Computed values

## Sm(SeO3)Cl (Pnma), interstitial O, in equilibrium with the phases into which the crystal would decompose
r2SCAN with HSE06 band edges results
remark: further charges may be stable
charge-state +1 formation energy (EF at the VB maximum): 1.64 eV
charge-state 0 formation energy (EF at the VB maximum): 2.38 eV
charge-state -1 formation energy (EF at the VB maximum): 5.36 eV
charge-state -2 formation energy (EF at the VB maximum): 8.36 eV